* Y2PoS (R-3m): r2SCAN+rVV10 crystal density 6.76 g/cm3, decomposition energy ΔEd (compound minus competing phases) 20 meV/atom, cohesive energy 5.32 eV/atom, density of states at the Fermi level 0.21 per eV per atom